First-principles data

We ran r²SCAN on the 121Sb Mössbauer spectrum of Pd3PtSb2 (space group Cmc21) and found that its mean IS (vs. InSb) is 1.36 mm/s.
We ran r2SCAN+rVV10 on 121Sb Mössbauer spectroscopy of Sb3TeCl7 (space group #8) and found that its mean IS (vs. InSb) is -7.93 mm/s.